Computed values

crystal & space group & system & method & remark & result \\
\hline
Ba$_2$SmInTe$_5$ & No. 36 & - & vdW-DF-cx & 4f levels left out & computed bandgap 0.6 eV \\
GaLuO$_3$ & No. 160 & in the GaInO$_3$ lattice & r2SCAN meta-GGA & - & hole effective mass (harmonic mean over directions) 1.968 m₀ \\
BaZrP$_2$O$_8$ & No. 164 & - & r2SCAN meta-GGA & - & E$_f$ -3.1 eV/atom \\
MgZrWO$_6$ & No. 102 & - & r2SCAN meta-GGA & - & 1D u$_{rms}$(Mg) at 298 K 0.076 Å; 1D u$_{rms}$(Zr) at 298 K 0.083 Å; 1D u$_{rms}$(W) at 298 K 0.066 Å; 1D u$_{rms}$(O) at 298 K 0.077 Å \\
TiP$_2$S$_6$ & No. 43 & - & r2SCAN meta-GGA & - & axial strain ε$_a$ (%) at a volume strain of 1% 0.79; percent change in lattice parameter b per 1% change in volume 0.09; percent change in lattice parameter c per 1% change in volume 0.12 \\
CaAl$_2$SiO$_6$ & No. 9 & - & r2SCAN meta-GGA & - & square root of the a-axis mean-square displacement of Ca at 298 K 0.083 Å; Ca rms displacement from equilibrium along b, ⟨u_b²⟩^(1/2), at 298 K 0.066 Å; root mean square atomic displacement (Ca, ∥ c, 298 K) 0.072 Å; square root of the a-axis mean-square displacement of Al at 298 K 0.061 Å; Al rms displacement from equilibrium along b, ⟨u_b²⟩^(1/2), at 298 K 0.062 Å; root mean square atomic displacement (Al, ∥ c, 298 K) 0.061 Å \\
AlSiTe$_3$ & No. 162 & - & r2SCAN and r2SCAN+rVV10 & - & highest polar longitudinal optical phonon frequency 375 cm^-1 \\
LaAgIn3 & C2/m & - & r2SCAN meta-GGA & - & Im ε$_{inter}$ at ħω = 3 eV 12; Im ε$_{inter}$ at ħω = 5 eV 5.0 \\
Sr$_2$N$_2$Cl & No. 15 & - & DFT-LDA & - & computed bandgap 0.0 eV \\
A-site-ordered perovskite YCu$_3$Mn$_4$O$_{12}$ & No. 204 & - & r2SCAN+U & - & d$_{NN}$(Mn–O) 1.92 Å; d$_{NN}$(Cu–O) 1.96 Å; d$_{NN}$(Y–O) 2.52 Å \\
ScCrPt$_4$Ga$_2$ & No. 123 & - & r2SCAN meta-GGA & - & average Bader volume per Sc atom 9.2 Å³; average Bader volume per Cr atom 10.1 Å³; average Bader volume per Pt atom 19.5 Å³; average Bader volume per Ga atom 12.1 Å³ \\
silver fluorosilicate (Ag$_2$SiF$_6$) & No. 12 & electrons as charge carriers & HSE06+SOC & - & S (300 K, doping 1e+18 cm⁻³) -420 μV/K; S (300 K, doping 1e+19 cm⁻³) -228 μV/K; S (300 K, doping 1e+20 cm⁻³) -76 μV/K \\
Mg$_2$Pd$_2$H(001) surface & No. 64 & - & r2SCAN meta-GGA & - & surface energy σ 1.2 J m⁻² \\
bcc Na (100) grown on tetragonal Ba$_2$Nb$_5$O$_9$ (001) & - & - & r2SCAN+rVV10 & - & work of separation 1.31 J m⁻²; shortest film–substrate distance 2.45 Å; CPD -0.439 eV \\
Mo$_3$Ru$_5$ & No. 187 & - & HSE06 hybrid DFT & doubtful: it includes the strain energy of another functional's geometry & E$_f$ 0.1 eV/atom \\
UTcS$_3$ & No. 62 & - & r2SCAN meta-GGA & - & n(U 6d) per atom summed over filled states 2.4; n(U 5f) per atom summed over filled states 3.0; occupied U 5f band centre relative to E$_F$ -0.88 eV; n(Tc 4d) per atom summed over filled states 5.9; occupied Tc 4d band centre relative to E$_F$ -2.35 eV; n(S 3p) per atom summed over filled states 4.4 \\
Ca2CoAu3 & C2/m & - & r2SCAN meta-GGA & - & E$_f$ -0.5 eV/atom \\
ScMgPd$_6$ & No. 123 & - & GGA-PBEsol & - & C33 202.4 GPa; C44 85.71 GPa; polycrystalline Poisson's ratio ν (Hill average) 0.336; longitudinal wave velocity of the polycrystalline aggregate 4.937 km s⁻¹; aggregate shear-wave velocity V$_S$ 2.454 km s⁻¹; Debye temperature from elastic constants 331.6 K \\
ScRuRhSb & No. 216 & - & r2SCAN meta-GGA & - & CIELAB lightness L* 75; redness (a*) 0.00; CIELAB b* 1; C* value in CIELAB color space 1 \\
CsPb & No. 142 & - & r2SCAN meta-GGA & - & average phonon frequency of the Cs atoms 45 cm^-1; average phonon frequency of the Pb atoms 62 cm^-1 \\
Y$_4$Ni$_4$In & No. 12 & - & r2SCAN meta-GGA & - & C44 23.4 GPa; C55 32.2 GPa; C66 34.9 GPa; C15 0.1 GPa; C25 -1.4 GPa; C35 -2.9 GPa \\
Cs$_2$BiSb & No. 19 & - & r2SCAN meta-GGA & - & magnetic moment per atom 0.0 μB per atom \\
orthorhombic LaInO3 & Pnma & interstitial H & DD-RSH-CAM & - & ε(+/−) − E$_v$ 4.71 eV; E$_c$ − ε(+/−) 0.57 eV \\
AcBrClF & No. 160 & T/K = 300 & r2SCAN+rVV10 & - & size of cubic forces relative to harmonic forces in per cent for classical thermal motion 18; Γ$_{4ph}$ as a percentage of Γ$_{total}$ for heat-carrying phonons 14; tunnelling contribution as a percentage of thermal conductivity 2 \\